Crystal; Symmetry; Theory; net magnetic moment μ [μB/atom]
SrCaSi; Pnma; r2SCAN+rVV10; 0.0